First-principles data

HfO6V3 [R-3] by DFT-HSE06 => atomic volume 11.7 Å³ per atom
HfNbO6Sr2 [Fm-3m] by DFT-r2SCAN => atomic volume 13.6 Å³ per atom
Al3Au3La [Pmmn] by PET-OMat-S (machine-learned potential) => atomic volume 19.8 Å³ per atom
I6Li2Na3Tl [C2/m] by r²SCAN+rVV10 => atomic volume 32.7 Å³ per atom